First-principles data

HSE run on AlN (aluminum nitride), nitrogen-site carbon neighboring aluminum-site lithium (C_N–Li_Al) (remark: C_N–Li_Al(+3) can rearrange into a lower defect; C_N–Li_Al can rearrange into a lower defect) finished: binding energy (positive if they attract) (C_N(+1) + Li_Al(+1) + h⁺ → C_N–Li_Al(+3)) = 5.45 eV
r²SCAN run on barium scandium fluoride Ba2ScF8 (C2/m, no. 12) finished: density = 4.72 g/cm³
r²SCAN run on potassium bismuth fluoride KBi4F13 (I-4, no. 82) finished: hole mass (in the ab plane) = 7.7 m_e, hole mass (along c) = 4.2 m_e
r²SCAN run on intermetallic YScCu2Ga2 (P-3m1, no. 164) finished: reflectance (450 nm) = 39 %, reflectance (550 nm) = 47 %, reflectance (633 nm) = 57 %, reflectance (650 nm) = 59 %
HISS+SOC run on intermetallic WPt2Cu (P4/mmm, no. 123) finished: lowest optical phonon at the zone centre (negative if imaginary) = 105.4 cm⁻¹
r²SCAN run on thallium cadmium oxide TlCd3O4 (Pmn2_1, no. 31) finished: interband ε2 (0.5 eV) = 0.11, interband ε2 (0.75 eV) = 0.02, interband ε2 (1 eV) = 0.12, interband ε2 (1.25 eV) = 2.1, interband ε2 (1.5 eV) = 2.1, interband ε2 (2 eV) = 2.3
r²SCAN run on manganese cobalt germanide Mn4CoGe (Cmmm, no. 65) finished: density = 7.16 g/cm³, energy above competing phases = 47 meV/atom, cohesive energy = 3.74 eV/atom, states at Fermi level = 0.25 per eV per atom
r²SCAN+rVV10 run on P6_3/mmc Ti2AlN(0001)/Cm AlGa3N4(010) [wurtzite (11-20)] stack (remark: this method failed a lab check: work of separation) finished: work of separation = 3.34 J/m²